Simulation summary

| formula | space group | functional | unit cell volume (hexagonal axes, 12 atoms) [Å³] |
|---|---|---|---|
| rhombohedral CGeOPb | No. 160 | DFT-PBE | 201.1 |